Computed values

* Pd2P2O7 in No. 12: HSE06 calculated VBM–CBM gap 2.8 eV